Calculated properties

cubic La-Ag-Zn compound LaAgZn2 (space group Fm-3m) by PBEsol+SOC → compression modulus 74 GPa
L12 scandium trialuminide by revTPSS → compression modulus 93 GPa [measured: bulk modulus 99 GPa (L1_2, 298 K)]
tetragonal Mn-Au compound MnAu6 (space group P4/mmm) by r²SCAN → compression modulus 127 GPa
monoclinic Co-Ni-Pt compound Co2Ni2Pt (space group C2/m) by r²SCAN → compression modulus 216 GPa
monoclinic Ca2GeP2 (space group P21/c) by r²SCAN → compression modulus 52 GPa
CrP2O7 (space group P21) by r²SCAN → compression modulus 71 GPa
monoclinic vanadium oxide V3O4 (space group C2/c) by r²SCAN+U → compression modulus 152 GPa
monoclinic AlGa2AsTe3 (space group Cm) by r²SCAN+rVV10 → compression modulus 44 GPa